| compound | space group | system | theory | result |
|---|---|---|---|---|
| NbP2O7 | P21 | 300 K | r2SCAN | cubic forces at classical thermal displacements percent of harmonic 13; four phonon percent of heat carrying phonons scattering 23; tunnelling percent of conductivity 14 |
| m-MgB12C2 | - | 300 K | r2SCAN | cubic forces at classical thermal displacements percent of harmonic 11; four phonon percent of heat carrying phonons scattering 4; tunnelling percent of conductivity 2 |
| α-PbO | P4/nmm | 300 K | r²SCAN+rVV10 | cubic forces at classical thermal displacements percent of harmonic 18; four phonon percent of heat carrying phonons scattering 11; tunnelling percent of conductivity 2 |
| Nd3Au3Bi4 | I-43d | 600 K | r²SCAN+rVV10 | cubic forces at classical thermal displacements percent of harmonic 28; four phonon percent of heat carrying phonons scattering 8; tunnelling percent of conductivity 19 |
| Ca2In2S5 | P-3m1 | 600 K | r²SCAN+rVV10 | cubic forces at classical thermal displacements percent of harmonic 29; four phonon percent of heat carrying phonons scattering 20; tunnelling percent of conductivity 6 |
| Ga3AlSe4 | P63mc | 300 K | r²SCAN+rVV10 | cubic forces at classical thermal displacements percent of harmonic 17; four phonon percent of heat carrying phonons scattering 9; tunnelling percent of conductivity 0.00 |
| Sr5CaS6 | C2/m | 300 K | r²SCAN+rVV10 | cubic forces at classical thermal displacements percent of harmonic 17; four phonon percent of heat carrying phonons scattering 6 |
| Zn2VO4 | C2/m | at 300 K | r²SCAN+U | cubic forces at classical thermal displacements percent of harmonic 17; four phonon percent of heat carrying phonons scattering 16; tunnelling percent of conductivity 14 |
| Ga4TeSe3 | P63mc | 300 K | r²SCAN+rVV10 | cubic forces at classical thermal displacements percent of harmonic 17; four phonon percent of heat carrying phonons scattering 9; tunnelling percent of conductivity 0.00 |
| bradleyite (Na3Mg(CO3)(PO4)) | - | 300 K | r2SCAN | cubic forces at classical thermal displacements percent of harmonic 14 |
| Ti5Si4 | P41212 | at 600 K | r2SCAN | cubic forces at classical thermal displacements percent of harmonic 18; four phonon percent of heat carrying phonons scattering 5; tunnelling percent of conductivity 11 |
| Mg2VO3 | P-3m1 | at 600 K | r²SCAN+U | cubic forces at classical thermal displacements percent of harmonic 20; four phonon percent of heat carrying phonons scattering 15; tunnelling percent of conductivity 3 |
| Cu2ZnSiSe3S | Cm | 600 K | r2SCAN | cubic forces at classical thermal displacements percent of harmonic 29; four phonon percent of heat carrying phonons scattering 20; tunnelling percent of conductivity 7 |
| Bi2SiO5 | C2/c | at 300 K | r2SCAN | cubic forces at classical thermal displacements percent of harmonic 14; four phonon percent of heat carrying phonons scattering 17; tunnelling percent of conductivity 58 |
| PbPo | Fm-3m | at 300 K | r²SCAN+rVV10 | cubic forces at classical thermal displacements percent of harmonic 29; four phonon percent of heat carrying phonons scattering 21; tunnelling percent of conductivity 6 |
| CaAs2O6 | P63/mcm | 300 K | r2SCAN | cubic forces at classical thermal displacements percent of harmonic 11; four phonon percent of heat carrying phonons scattering 3; tunnelling percent of conductivity 3 |
| K2CoO2 | P21/c | 300 K | r²SCAN+U | cubic forces at classical thermal displacements percent of harmonic 25; four phonon percent of heat carrying phonons scattering 19; tunnelling percent of conductivity 23 |
| YRhF6 | R-3 | 600 K | r2SCAN | cubic forces at classical thermal displacements percent of harmonic 26; four phonon percent of heat carrying phonons scattering 26; tunnelling percent of conductivity 29 |
| Ca2RhSbO6 | P21/c | 300 K | r2SCAN | cubic forces at classical thermal displacements percent of harmonic 16; four phonon percent of heat carrying phonons scattering 13; tunnelling percent of conductivity 8 |
| CuBSe2 | Pna21 | at 300 K | r2SCAN | cubic forces at classical thermal displacements percent of harmonic 17; four phonon percent of heat carrying phonons scattering 5; tunnelling percent of conductivity 3 |
| Li4Ca2MgSi2N6 | C2/m | 600 K | r2SCAN | cubic forces at classical thermal displacements percent of harmonic 21; four phonon percent of heat carrying phonons scattering 13; tunnelling percent of conductivity 19 |
| Ag2MgSnTe4 | I-4 | 300 K | r²SCAN+rVV10 | cubic forces at classical thermal displacements percent of harmonic 23; four phonon percent of heat carrying phonons scattering 32; tunnelling percent of conductivity 7 |
| Li2In2SiS6 | Cc | 300 K | r2SCAN | cubic forces at classical thermal displacements percent of harmonic 18; four phonon percent of heat carrying phonons scattering 10; tunnelling percent of conductivity 8 |
| NbFeRuAl | F-43m | 300 K | r2SCAN | cubic forces at classical thermal displacements percent of harmonic 9; four phonon percent of heat carrying phonons scattering 4; tunnelling percent of conductivity 0.00 |